DFT results

According to DFT (LDA), FeB-type LaCu has a unit cell volume of 179.5 Å³ and a number of atoms in the cell of 8.
At the r²SCAN+rVV10 level, Rb2LiSbCl6 (space group P-3m1) shows a unit cell volume of 275.1 Å³ and a number of formula units Z of 1.
According to r²SCAN+rVV10, PF5 (space group P63/mmc) has a unit cell volume of 149.6 Å³ and a number of formula units Z of 2.
According to DFT-r2SCAN, ZnFe2ReO6 (space group R3) has a unit cell volume (hexagonal axes) of 315.0 Å³ and a number of formula units Z of 3.